Crystal; Symmetry; Method; Result
CaSr2AsN; No. 123; r2SCAN+rVV10 shifted to the HSE06 gap; "theoretical optical absorption onset relative to E_g 0.06 eV; energy at which direct absorption first reaches 10 per micrometre 2.33 eV; α_direct at λ = 589 nm 4.4 per μm; limiting efficiency of a 0.5-micrometre-thick solar cell based on the direct absorption spectrum 27.3 %"
intermetallic CuAu9In2; No. 123; DFT (r2SCAN); average interband ε₂ between 800 and 2500 nm 18